First-principles data

With r2SCAN+U, we obtain for BiFeSbO$_6$ (P-3) (300 K) a κ$_{lat}$ of 5.7 W/m·K, a lattice contribution to thermal conductivity in the isotopically pure limit of 5.7 W/m·K, a lattice thermal conductivity at a grain size of 100 nm of 3.5 W/m·K, a phonon thermal diffusivity of 2.2 mm²/s, a volumetric specific heat at constant volume of 2.57 MJ/(m³ K) and a heat-capacity-weighted relative anharmonic linewidth (% of phonon frequency) of 1.5.
With LDA, we obtain for FeCo$_5$Li$_2$ (I4/mmm) a mean density of states in a window of roughly ±0.2 eV centred on E$_F$ of 0.989 states/eV per atom, a spin polarization near E$_F$ of -47.25 % and a highest spin moment of any atom of 2.334 Bohr magnetons.
With r²SCAN, we obtain for LuFeH$_5$ (Cmcm) a Lu-site V$_{zz}$ of -8.94 ×10²¹ V/m², an asymmetry parameter of the electric field gradient at Lu of 0.86, a magnitude of e²qQ/h at the Lu site of 755 MHz, a frequency of the uppermost Lu NQR line of 149 MHz, a Fe-site V$_{zz}$ of 8.89 ×10²¹ V/m² and an asymmetry parameter of the electric field gradient at Fe of 0.34.
Calculations on FeGa$_2$Se$_2$S$_2$ (C2) with r²SCAN yield a band-gap shift per unit pressure of -12.1 meV/GPa, a calculated derivative of the band gap with respect to ln V of 0.54 eV, a calculated direct band gap deformation potential ∂E$_g$,dir/∂ln V of 0.39 eV, a logarithmic volume derivative of the magnetic moment of 0.07 and a bulk modulus B of 44.8 GPa.
With r²SCAN, we obtain for ordered Sn$_{0.5}$Ge$_{0.5}$ (R-3m) a ρ of 5.51 g/cm³, an energy of cohesion of 3.54 eV atom⁻¹ and a N(E$_F$) of 0.007 per eV per atom.
With WC, we obtain for YTi$_2$InC (P4/mmm) a mean density of states in a window of roughly ±0.2 eV centred on E$_F$ of 0.858 states/eV per atom.
With r²SCAN, we obtain for La$_2$RhCuAs$_2$O$_2$ (P-4m2) (300 K) an upper cut-off frequency enclosing 50% of the integrated spectral thermal conductivity κ(ω) for 100 nm grains of 114 1/cm and an upper cut-off frequency enclosing 90% of the integrated spectral thermal conductivity κ(ω) for 100 nm grains of 379 1/cm.
Calculations on amorphous TiZrO$_x$ (Ti:Zr = 68:32) with r2SCAN+rVV10 (remark: a learned potential made the glass) yield a mass density of 4.42 g/cm³.
With r²SCAN, we obtain for Na$_3$LiMg(SO$_4$)$_3$ (Ia-3) a bulk modulus of 66 GPa.
With HSE12+SOC, we obtain for Ba$_3$MgN (Pm-3m) a mean density of states in a window of roughly ±0.2 eV centred on E$_F$ of 0.676 states/eV per atom.
Calculations on CaLa$_2$Rh$_4$As$_3$ (P-4m2) with r²SCAN yield a worst-axis ρ$_{0λ}$ of 49.6 ×10⁻¹⁶ Ω m².
Calculations on FrGdHgS3 (Cmcm, #63) with r2SCAN+rVV10 shifted to the HSE06 gap yield a long-wavelength index of refraction of 2.30, an electronic contribution to the dielectric constant of 5.31, a 589 nm refractive index of 2.43, a Δn(λ → ∞) of 0.179, a refractive-index anisotropy at 589 nm of 0.222 and an Abbe number of 12.
With r2SCAN+rVV10 with HSE06 band edges, we obtain for the cubic InSb(100)/trigonal La$_2$O$_3$(0001) interface a valence-band edge of InSb above that of La$_2$O$_3$ of 2.78 eV and a conduction-band edge of InSb above that of La$_2$O$_3$ of -2.41 eV.
With r²SCAN, we obtain for AgScP2O7 (C2) a Frohlich constant for electrons of 2.84, a polaronic binding energy of a conduction electron of 170 meV, a conduction-band polaron mass of 1.1 m_0 and an effective LO phonon energy ħω_LO of 58 meV.
Calculations on a chemically disordered alloy of ZnO$_{0.978}$Te$_{0.022}$ (F-43m) with r²SCAN yield a mean separation between nearest-neighbor zinc and oxygen atoms of 1.98 angstrom and a mean separation between nearest-neighbor zinc and tellurium atoms of 2.48 angstrom.
Calculations on SrCaGaSn (Amm2) with r²SCAN yield an average net Bader charge per Sr atom of 1.33 e, an average net Bader charge per Ca atom of 1.37 e, an average net Bader charge per Ga atom of -1.17 e and an average net Bader charge per Sn atom of -1.52 e.
With r²SCAN, we obtain for UAgGa (P6$_3$/mmc) an enthalpy of formation of -0.16 eV atom⁻¹.
With r2SCAN+rVV10 with HSE06 band edges, we obtain for antisite tin on the magnesium sublattice in MgBeSn$_2$As$_4$ (I-4) (remark: further charges may be stable) a number of singly occupied orbitals in the +2 charge state of 0.00 and a number of singly occupied orbitals in the +1 charge state of 1.
With r²SCAN, we obtain for Zr$_2$Cu$_3$Ga (Fmmm) a DOS(E$_F$) of 0.69 per eV per atom.
Calculations on SrAc$_2$H$_4$S$_2$ (I4/mmm) with r²SCAN yield an E_above_hull of 50 meV per atom, an energy of cohesion of 4.10 eV atom⁻¹, a ρ of 5.86 g/cm³ and a ΔH$_f$ (incl. SOC) of -1.421 eV atom⁻¹.
With r²SCAN, we obtain for K2In2RuO6 (C2/m) an electron band mass of 1.20 m_0.
Calculations on ZrCuGa$_5$ (P4/mmm) with r²SCAN yield a Zr 4d PDOS at E$_F$ (states/eV/Zr atom) of 0.58, a Cu 3d PDOS at E$_F$ (states/eV/Cu atom) of 0.12, a Ga 4s PDOS at E$_F$ (states/eV/Ga atom) of 0.10 and a Ga 4p PDOS at E$_F$ (states/eV/Ga atom) of 0.22.
With r²SCAN, we obtain for Mg$_6$ZnIn (P4/mmm) an In-site V$_{zz}$ of 1.51 ×10²¹ V/m², an asymmetry parameter of the electric field gradient at In of 0.00, a magnitude of e²qQ/h at the In site of 28.1 MHz and a frequency of the uppermost In NQR line of 4.69 MHz.
With r²SCAN, we obtain for an oxygen-site vacancy in amorphous zinc-tin-oxygen (20 at.% Zn, 20 at.% Sn and 60 at.% O) (site-averaged, E$_F$ at the VBM, chemical potential referenced to molecular O$_2$) (remark: the same calculation in HSE06 failed its lab check; a learned potential made the glass) a formation energy for q = +2 of 0.11 eV, a formation energy for q = +1 of 1.85 eV and a formation energy for q = 0 of 3.12 eV.